DFT results

Task: estimate the r²SCAN result for W2Re2AlSi7 (Imm2).
Answer: conventional cell volume (Z = 2) 319.4 Å³ and volume per atom 13.31 Å³

Task: estimate the r2SCAN+rVV10 result for BiSbS$_{3}$ (Cm).
Answer: volume of the conventional unit cell 514.8 Å³ and number of atoms in the cell 20

Q: What does HSEsol give for Cs$_{2}$BeO$_{2}$ (I4/mmm)?
A: The unit cell volume is 234.4 Å³ and the number of formula units Z is 2.

Q: What does rev-vdW-DF2 give for HfSSe (C2/m)?
A: The cell volume V is 280.6 Å³ and the number of formula units Z is 4.

Task: estimate the r²SCAN result for LiMnN (R$\bar{3}$m).
Answer: unit cell volume (hexagonal axes, Z = 6) 183.2 Å³

Q: What does HSE06 give for CuAuAl$_{2}$O$_{4}$ (R$\bar{3}$m)?
A: The cell volume V (hexagonal axes, 24 atoms) is 253.2 Å³.

Q: What does PBEsol give for CsBa$_{6}$Ru$_{3}$Os$_{2}$O$_{18}$ (P$\bar{3}$m1)?
A: The unit cell volume is 459.9 Å³, the number of atoms in the cell is 30 and the volume per atom is 15.33 Å³.

Task: estimate the MACE-MPA-0 (machine-learned potential) result for LiAuGe (P6$_{3}$/mmc).
Answer: unit cell volume (6 atoms) 102.0 Å³ and volume per atom 17.00 Å³

Task: estimate the PET-MAD-S 1.6 (machine-learned potential) result for Mg$_{7}$Sn (Fm$\bar{3}$m).
Answer: unit cell volume 730.4 Å³, number of formula units Z 4 and volume per atom 22.82 Å³

Q: What does HISS give for TaWAl (Fmm2)?
A: The cell volume V is 585.5 Å³, the number of atoms in the cell is 36 and the volume per atom is 16.27 Å³.

Q: What does AM05 give for CrAl$_{4}$ (Im$\bar{3}$m)?
A: The unit cell volume is 179.3 Å³ and the number of atoms in the cell is 10.

Q: What does PET-OMat-S (machine-learned potential) give for Hf$_{2}$TiSiGe (Pmc2$_{1}$)?
A: The unit cell volume is 176.8 Å³ and the number of formula units Z is 2.